Simulation summary

Gd on Si's site in zinc-blende GeSi in F-43m was studied in r2SCAN with HSE06 band edges, where its number of unpaired non-4f electrons (q = +1) equals 0.00, its number of unpaired non-4f electrons (q = 0) equals 1 and its number of unpaired non-4f electrons (q = -1) equals 0.00.
Within r2SCAN with HSE06 band edges, Nd on the Ca site in Ca4NiO6 in R-3c (reduced coordinates (0.37, 0, 0.25), position 18e) (remark: further charges may be stable) is found to have a number of unpaired non-4f electrons (q = +1) of 0.00 and a number of unpaired non-4f electrons (q = 0) of 1.
Within r2SCAN with HSE06 band edges, Dy on the Sc site in O4Sc2Zn in Fd-3m is found to have a number of unpaired non-4f electrons (q = +1) of 1 and a number of unpaired non-4f electrons (q = 0) of 0.00.
Pm on the Ba site in BaO4W-II (reduced coordinates (0.5, 0.56, 0.85), position 4e) was studied in r2SCAN with HSE06 band edges (remark: further charges may be stable), where its number of unpaired non-4f electrons (q = +1) equals 0.00 and its number of unpaired non-4f electrons (q = 0) equals 1.
Within r2SCAN+rVV10 with HSE06 band edges, Pm on the Y site in GaS3Y in Ama2 is found to have a number of unpaired non-4f electrons (q = +1) of 1 and a number of unpaired non-4f electrons (q = 0) of 0.00.